At the r2SCAN+rVV10 level, tetragonal Ba<sub>2</sub>SrSnN (barium strontium tin nitride) (P4/mmm) (remark: metallic, and in good metals electrons carry most of the heat) shows a Pugh's ductility index (B/G) of 1.69, a longitudinal speed of sound of 3.74 km/s, a transverse speed of sound of 2.15 km/s, an average speed of sound of 2.39 km/s, a Debye temperature of 225 K and a κ<sub>min</sub> of 0.45 W/mK.
At the r²SCAN level, the (10-10) surface of Y3Mg3IrPd2 (P-62m) (ending in Y over Pd) shows an isotropic surface stress f (tensile positive) of 0.6 N/m.